First-principles data

crystal  theory  shortest distance across [Å]
trigonal BaMg2Bi2(0001) with a monoclinic TaAs2(10-1) overlayer  r2SCAN+rVV10  2.60